Within r²SCAN, tetragonal K$_{2}$HgZnH$_{4}$ in I$\bar{4}$2m, #121 (remark: with spin-orbit coupling) is found to have an energy relative to competing phases of 92 meV/atom.
Within r²SCAN, CuBeAlSi2S7 in P61 is found to have an energy relative to competing phases of 79 meV/atom and a cohesive energy of 4.27 eV/atom.
Within r²SCAN, monoclinic In$_{2}$Ge$_{3}$N$_{4}$ in P2$_{1}$/m, #11 is found to have an energy relative to competing phases of 61 meV/atom, a cohesive energy of 4.02 eV/atom and a D(E$_{F}$) of 0.10 per eV per atom.